r2SCAN, harmonic predicts that Ti3NbC (space group C2/m, No. 12) has an entropy of lattice vibrations at 298 K at the r2SCAN level of 123.0 J/(mol K), a r2SCAN maximum zone-center phonon frequency without the nonanalytic correction of 641 cm-1, a r2SCAN most negative phonon frequency (0 if no imaginary modes) of 0 cm-1, a lowest Γ-point optical phonon frequency (r2SCAN, negative if imaginary) of 105 cm-1, an average phonon frequency (r2SCAN) of 272 cm-1 and a DFT-r2SCAN zero point energy of 50.5 meV/atom.

r2SCAN gives NiVSe2 (space group P2_1/m, No. 11) an energy above the ground-state hull of 70 meV/atom, an atomisation energy per atom of 4.26 eV per atom, a D(EF) of 0.60 per eV per atom, a band value of the electronic specific heat coefficient of 5.68 mJ/(mol K²) and a calculated density of 6.06 g cm⁻³.

r2SCAN predicts that EuHgSn (space group P6_3mc, No. 186) has a constant-volume heat capacity at 50 K of 46.8 J/(mol K), a constant-volume heat capacity at 100 K of 65.4 J/(mol K), a constant-volume heat capacity at 200 K of 72.3 J/(mol K), a constant-volume heat capacity at 298 K of 73.5 J/(mol K), a constant-volume heat capacity at 600 K of 74.4 J/(mol K) and a constant-volume heat capacity at 1000 K of 74.7 J/(mol K).

r2SCAN predicts that BaNi2In2 (space group C2/m, No. 12) has an energy above the ground-state hull of 107 meV/atom, an atomisation energy per atom of 3.51 eV per atom, a D(EF) of 0.61 per eV per atom, a band value of the electronic specific heat coefficient of 7.15 mJ/(mol K²) and a calculated density of 7.07 g cm⁻³.

r2SCAN+U gives Mn4OF6 (space group P4_2/nmc, No. 137) a constant-volume heat capacity at 50 K of 43 J/(mol K), a constant-volume heat capacity at 100 K of 122 J/(mol K), a constant-volume heat capacity at 200 K of 208 J/(mol K), a constant-volume heat capacity at 298 K of 239 J/(mol K), a constant-volume heat capacity at 600 K of 265 J/(mol K) and a constant-volume heat capacity at 1000 K of 271 J/(mol K).

PBEsol+DMFT gives Fe4Ni (space group R-3m, No. 166) a Sommerfeld coefficient γ of 103.10 mJ/(mol K²).

r2SCAN predicts that TbPdZn (space group P-62m, No. 189) has an energy above the ground-state hull of 10 meV/atom, a D(EF) of 0.69 per eV per atom, a band value of the electronic specific heat coefficient of 4.89 mJ/(mol K²) and a calculated density of 9.40 g cm⁻³.

PBEsol+DMFT predicts that CaRu2SiP (space group Fmm2, No. 42) has a Sommerfeld coefficient γ of 7.350 mJ/(mol K²).

r2SCAN+U gives ZnNiGaO4 (space group C2/c, No. 15) a vibrational entropy at 50 K of 4.2 J/(mol K), a vibrational entropy at 100 K of 23.1 J/(mol K), a vibrational entropy at 200 K of 72.1 J/(mol K), a vibrational entropy at 298 K of 118.3 J/(mol K), a vibrational entropy at 600 K of 221.9 J/(mol K) and a vibrational entropy at 1000 K of 306.6 J/(mol K).

r2SCAN predicts that BaSrAg3 (space group Cmcm, No. 63) has an energy above the ground-state hull of 7 meV/atom, an atomisation energy per atom of 2.77 eV per atom, a D(EF) of 0.47 per eV per atom, a band value of the electronic specific heat coefficient of 5.55 mJ/(mol K²) and a calculated density of 5.95 g cm⁻³.

r2SCAN+rVV10 gives CeS4Cl4 (space group P-1, No. 2) an energy above the ground-state hull of 109 meV/atom, an atomisation energy per atom of 3.61 eV per atom, a D(EF) of 0.36 per eV per atom, a band value of the electronic specific heat coefficient of 7.74 mJ/(mol K²) and a calculated density of 2.81 g cm⁻³.

PBEsol+DMFT predicts that Co2Pt2CuAl (space group P4mm, No. 99) has a Sommerfeld coefficient γ of 84.42 mJ/(mol K²).